{"formula": "WSc2O6", "sg": "P42/mnm", "case": "at 300 K", "xc": "r2SCAN", "lattice thermal conductivity within one 100 nm grain (a) [W/(m K)]": 6.9, "lattice thermal conductivity within one 100 nm grain (b) [W/(m K)]": 6.9, "lattice thermal conductivity within one 100 nm grain (c) [W/(m K)]": 5.4}
{"formula": "FeAc2LiO6", "sg": "Fm-3m", "xc": "r2SCAN+U", "electron effective mass [m_e]": 1.60}
{"formula": "SnZn2Cl6", "sg": "C2/c", "xc": "r2SCAN+rVV10", "electrons per atom (filled shells, Zn 3d)": 10, "band centre from the valence band top (filled shells, Zn 3d) [eV]": -6.05, "electrons per atom (filled shells, Sn 5s)": 1.9, "band centre from the valence band top (filled shells, Sn 5s) [eV]": -4.40, "electrons per atom (filled shells, Sn 5p)": 1.3, "electrons per atom (filled shells, Cl 3p)": 5.6}
{"formula": "TiGaMgO4", "sg": "P4122", "xc": "r2SCAN+U", "bulk modulus [GPa]": 187}
{"formula": "TeSe4", "sg": "Cc", "xc": "r2SCAN+D4", "exfoliation energy [meV/Å²]": 13.8, "exfoliation energy without the dispersion term [meV/Å²]": 3.5}
{"formula": "In2TlF7", "sg": "Cmmm", "xc": "r2SCAN+SOC", "valence spin splitting [meV]": 0.00, "valence spin splitting coefficient α [eV Å]": 0.00, "conduction spin splitting [meV]": 0.00, "conduction spin splitting coefficient α [eV Å]": 0.00}
{"formula": "YUPt6", "sg": "P4/mmm", "xc": "r2SCAN", "states at the Fermi level per eV per atom of its element (Y 4d)": 0.11, "states at the Fermi level per eV per atom of its element (U 6d)": 0.14, "states at the Fermi level per eV per atom of its element (U 5f)": 2.21, "states at the Fermi level per eV per atom of its element (Pt 5d)": 0.35}
{"formula": "CaAg2SiS4", "sg": "I222", "xc": "r2SCAN", "largest longitudinal e [C/m²]": 0.60, "largest longitudinal d [pC/N]": 22.0, "largest shear d [pC/N]": 45.8, "size of hydrostatic d [pC/N]": 0.0, "largest longitudinal g [mV m/N]": 152, "largest thickness coupling k2 [%]": 3.9}
{"formula": "NbCs2I6", "sg": "Fm-3m", "case": "+1.2% biaxial strain in the (110) plane", "xc": "PET-OMAD-S (machine-learned potential)", "energy relative to the unstrained cell [meV/atom]": 0.779, "mean in-plane stress, positive in tension [GPa]": 0.254}
{"formula": "RhLaSr3O6", "sg": "R-3c", "xc": "r2SCAN", "mean phonon frequency (Sr) [cm-1]": 139, "mean phonon frequency (La) [cm-1]": 150, "mean phonon frequency (Rh) [cm-1]": 239, "mean phonon frequency (O) [cm-1]": 363}
{"formula": "Pd6FeTe", "sg": "P4/mmm", "xc": "r2SCAN", "states at the Fermi level per eV per atom of its element (Fe 3d)": 0.87, "states at the Fermi level per eV per atom of its element (Pd 4d)": 0.71, "states at the Fermi level per eV per atom of its element (Te 5s)": 0.032, "states at the Fermi level per eV per atom of its element (Te 5p)": 0.96}
{"formula": "IrFeNb14", "sg": "P4/mmm", "xc": "r2SCAN", "magnetic moment [μB/atom]": 0.05}
{"formula": "Lu2CuB4O10", "sg": "P21/c", "xc": "r2SCAN+U", "Curie Weiss temperature [K]": 0.80}
{"formula": "F-43m CuCl(110) on Ia-3 In2O3(110)", "xc": "r2SCAN+rVV10", "work of separation [J/m²]": 1.11, "shortest distance across [Å]": 1.85, "interface dipole [eV]": 0.280}
{"formula": "Li2CuInF8", "sg": "Cmmm", "xc": "r2SCAN shifted to the HSE06 gap", "onset of direct absorption at 1 per μm [eV]": 3.96, "calculated onset above band gap [eV]": 0.37, "onset of direct absorption at 10 per μm [eV]": 4.14, "direct absorption at 589 nm [per μm]": 0.00, "efficiency of an ideal solar cell 0.5 μm thick by direct absorption [%]": 0.2}
{"formula": "AlV3C2", "sg": "P63/mmc", "xc": "r2SCAN", "electron phonon coupling lambda": 0.27, "three lowest branches share of lambda [%]": 10, "superconducting temperature [K]": 0.00, "superconducting temperature anisotropic [K]": 0.00, "Sommerfeld coefficient with phonon enhancement [mJ/(K² mol of formula units)]": 8.3, "states of both spins at Fermi level [per eV per atom]": 0.46}